Calculated properties

With r2SCAN+rVV10, we obtain for LaN2Zr (Fd-3m, #227) a unit cell volume (64 atoms) of 934.4 Å³.
With HSE06, we obtain for NbO8ScZr2 (I-4, #82) a unit cell volume of 264.2 Å³ and a number of atoms in the cell of 24.
Calculations on black P with r2SCAN+rVV10 yield a unit cell volume of 157.8 Å³ and a number of atoms in the cell of 8.
Calculations on BaGa2Mg4Sn (P4/mmm, #123) with HSE06 yield a unit cell volume of 207.6 Å³, a number of atoms in the cell of 8 and a volume per atom of 25.95 Å³.